First-principles data

trigonal AsGa₃PSb [P3m1] (uniaxial [0001] strain of +2%) was studied in hybrid DFT (HSE06), where its theoretical smallest direct gap equals 0.219 eV.
Within evGW0@r2SCAN, La3CuO6 [P2/m] is found to have a theoretical smallest direct gap of 2.982 eV.
Within TASK, the (11-20) surface of RbAlSbH [R3m] (13.1 Å film) is found to have a theoretical smallest direct gap of 2.028 eV.
tetragonal HgMg₂S₅Zn₂ [I-4m2] (1.5 GPa) was studied in r2SCAN+rVV10, where its theoretical smallest direct gap equals 2.014 eV.
rhombohedral Mg₅O₆Zn [R32] was studied in hybrid DFT (HSE06), where its theoretical smallest direct gap equals 4.449 eV.
tetragonal Pb₃S₂Se [I4/mmm] was studied in HSE12, where its theoretical smallest direct gap equals 0.974 eV.
The (100) surface plane of tetragonal BaSe₄TiZn [P4/nbm] (12.2 Å thick layer) was studied in hybrid DFT (HSE06), where its theoretical smallest direct gap equals 2.798 eV.
Within DFT (r2SCAN), cubic BiRhSe [P2₁3] (6 GPa) is found to have a theoretical smallest direct gap of 0.839 eV.
orthorhombic AgC₂N₃ [Pnma] was studied in hybrid DFT (HSE06), where its theoretical smallest direct gap equals 5.171 eV.
tetragonal CsNa₂NbO₄ [I-42m] was studied in GAM, where its theoretical smallest direct gap equals 3.811 eV.
Within DFT (PBEsol), tetragonal CdMg₂O₄Zn [P-4m2] is found to have a theoretical smallest direct gap of 1.312 eV.
Within B3PW91, monoclinic AlAsIn₃Sb₃ [Cm] (uniaxial [100] strain of -1.5%) is found to have a theoretical smallest direct gap of 0.897 eV.
monoclinic Ge₃SrTe₄ [Pm] (lattice fixed to that of BaGe₃Te₄) was studied in GW (G0W0@r2SCAN), where its theoretical smallest direct gap equals 1.013 eV and its median energy of the optical transitions equals 3.244 eV.
Ruddlesden–Popper O₇Sr₃Ti₂ was studied in DFT (PBEsol), where its theoretical smallest direct gap equals 2.156 eV.
Within DFT (LDA), trigonal B₂C₈CdN₈ [P-3m1] is found to have a theoretical smallest direct gap of 5.718 eV.
Within hybrid DFT (HSE06), rhombohedral Cd₄HgS₄Se [R3m] is found to have a theoretical smallest direct gap of 1.058 eV.